DFT (r2SCAN) gives YZrGe (space group I4/mmm, #139) (remark: metallic, and in good metals electrons carry most of the heat) a Pugh's ratio B/G of 1.84, a longitudinal sound velocity of 4.75 km/s, a speed of sound (transverse waves) of 2.67 km/s, an average elastic wave velocity v_m of 2.97 km/s, a Debye temperature θ_D of 311 K and a glass limit of κ_lat of 0.69 W/(m·K). hybrid DFT (HSE06) gives CaNi3(P2O7)2 (space group P21/c, #14) an electronic contribution to the dielectric constant of 2.95, an index of refraction of 1.72, a linear birefringence of 0.024, a reflectance R (hν < E_g) of 0.070 and an α_e of 22.7 Å³ per formula unit.